Computed values

Na3SbO3 (I-43m) by r2SCAN => bulk modulus B_0 46 GPa
intermetallic ScMn2 (Cmcm) by r2SCAN => computed bandgap energy 0.00 eV
CsErZnSe3 (Cmcm) by r²SCAN+rVV10 => minimum Zn–Se interatomic distance 2.42 Å, minimum Er–Se interatomic distance 2.83 Å, minimum Cs–Se interatomic distance 3.60 Å
intermetallic Zr4Ag3In (P4/mmm) by r2SCAN => near-Fermi-level density of states (DOS, window half-width ≈ 0.2 eV) 0.960 states/eV per atom
V2CrTe2Se4 (Pc) by r²SCAN+rVV10 => computed bandgap energy 0.00 eV
iron monostannide (FeSn) (C2/m) by r2SCAN => D(E_F) with spin-orbit interaction 0.50 per eV per atom
zirconium vanadium oxide Zr15VO32 (P1) by r²SCAN+U and HSE06 => highest longitudinal piezoelectric constant e 0.46 C/m2, effective d_33 along the optimum direction 1.9 pC/N, maximum piezoelectric strain constant in shear 3.4 pC/N, absolute value of the hydrostatic piezoelectric charge coefficient 1.3 pC/N, maximum longitudinal g coefficient 10.5 mV m/N, maximum thickness-mode electromechanical coupling coefficient k_t² 0.3 %
CrUI6 (C2/m) by HSE06 => computed bandgap energy 1.58 eV
potassium thulium manganese telluride KTmMnTe3 (Cmcm) by r²SCAN+rVV10 (remark: 4f levels left out) => energy above the convex hull 1 meV atom⁻¹, ρ 5.55 g/cm3, net non-4f magnetic moment 0.00 μB per formula unit, ΔH_f (incl. SOC) -1.261 eV atom⁻¹
intermetallic Ca2AgAu3Zn4 (P-4m2) by r2SCAN => bulk modulus B_0 77 GPa
Tl2TeI6 (P21/c) by BLYP (remark: it relaxed far from the starting structure) => formation energy per atom -0.41 eV atom⁻¹
Ce(H2PO2)3·H2O (P-1) by r²SCAN+rVV10 => minimum H–O interatomic distance 0.98 Å, minimum H–P interatomic distance 1.41 Å, minimum P–O interatomic distance 1.51 Å, minimum Ce–O interatomic distance 2.41 Å